DFT results

Q: What does r²SCAN give for Sc3HfNi4 (I4/mmm)?
A: The interband imaginary permittivity ε″ at 3 eV is 12 and the interband imaginary permittivity ε″ at 5 eV is 12.